r²SCAN run on Ru2TiO6 (space group #14) finished: rigidity modulus = 105 GPa, elastic modulus (E) = 276 GPa
r²SCAN run on Au3AgLa4 (space group #6) finished: rigidity modulus = 17.3 GPa, elastic modulus (E) = 47.7 GPa, Poisson's ratio (μ) = 0.38, crystal density = 9.35 g/cm³, B = 66.0 GPa, AU = 0.50
r²SCAN run on Mn3V2Ti (space group #123) finished: rigidity modulus = 78.4 GPa, elastic modulus (E) = 162 GPa, Poisson's ratio (μ) = 0.03, crystal density = 6.55 g/cm³, B = 55.5 GPa, AU = 0.27
r²SCAN run on LiNb3O8 (space group Cm) finished: rigidity modulus = 49.2 GPa, elastic modulus (E) = 130 GPa, Poisson's ratio (μ) = 0.33, crystal density = 4.30 g/cm³, B = 120 GPa, AU = 1.2
r²SCAN run on Ga2Nb3TaC2 (space group #156) finished: rigidity modulus = 115 GPa, elastic modulus (E) = 288 GPa, Poisson's ratio (μ) = 0.25, crystal density = 8.99 g/cm³, B = 193 GPa, AU = 0.32
r2SCAN+U run on CrBaP2O7 (space group #2) finished: rigidity modulus = 25 GPa, elastic modulus (E) = 66 GPa
r2SCAN+rVV10 run on NaRbSe (space group #129) finished: rigidity modulus = 11.4 GPa, elastic modulus (E) = 29.4 GPa, Poisson's ratio (μ) = 0.29, crystal density = 3.42 g/cm³, B = 22.9 GPa, AU = 0.50
r²SCAN run on CaMg8Cu4 (space group I4/mmm) finished: rigidity modulus = 26 GPa, elastic modulus (E) = 68 GPa
r²SCAN run on yttrium monoxide (YO) (space group #70) finished: rigidity modulus = 39.5 GPa, elastic modulus (E) = 101 GPa, Poisson's ratio (μ) = 0.28, crystal density = 4.30 g/cm³, B = 67.9 GPa, AU = 0.83
r²SCAN run on SnNb6Sb (space group #38) finished: rigidity modulus = 47.4 GPa, elastic modulus (E) = 130 GPa, Poisson's ratio (μ) = 0.37, crystal density = 8.85 g/cm³, B = 163 GPa, AU = 2.6
r2SCAN+U run on Fe2NaSbO6 (space group #57) finished: rigidity modulus = 68 GPa, elastic modulus (E) = 177 GPa
r²SCAN run on RuTi5 (space group #123) finished: rigidity modulus = 61 GPa, elastic modulus (E) = 159 GPa